First-principles data

| compound | space group | functional | shear modulus (Hill average) [GPa] | Young's modulus (Hill average) [GPa] | elastic constant C11 [GPa] | elastic constant C12 [GPa] | elastic constant C13 [GPa] | elastic constant C33 [GPa] |
|---|---|---|---|---|---|---|---|---|
| In3Ga2AsBi4 | No. 160 | PET-MAD-S 1.6 (machine-learned potential) | 20.85 | 53.32 | 71.82 | 25.48 | 22.32 | 77.73 |